Computed values

* Mg1 O6 Sn5 (No. 8), two-dimensional (2D) nanosheet, 2-layer slab: PBE+D3(BJ) cleaving energy 0.5 J/m²
* MgGeN2 (R-3m): PET-OMAD-S (machine-learned potential) lowest ω_opt(Γ) (< 0 if imaginary) 212.2 cm-1
* Br6 Li1 Tl3 (No. 164): r²SCAN+rVV10 formation energy per atom -0.9 eV atom⁻¹
* Hf3 N2 O3 (No. 63), +0.75% uniaxial deformation along [001]: rev-vdW-DF2 calculated E_gap 3.4 eV